First-principles data

## amorphous zirconium hafnium oxynitride (Zr₀.₆₁Hf₀.₃₉O₀.₈N₀.₈)
r²SCAN+rVV10 results
remark: a learned potential made the glass
harmonic cV at 500 K: 0.388 J/g·K
harmonic cV at 600 K: 0.401 J/g·K

## amorphous Zn63In37 oxide
r²SCAN+rVV10 results
remark: a learned potential made the glass
harmonic cV at 500 K: 0.488 J/g·K
harmonic cV at 600 K: 0.500 J/g·K